Calculated properties

Fe$_{4}$Co$_{3}$Pd (space group I4/mmm)
functional: GGA-PBEsol
volume of the unit cell (16 atoms): 185.2 Å³
volume per atom: 11.58 Å³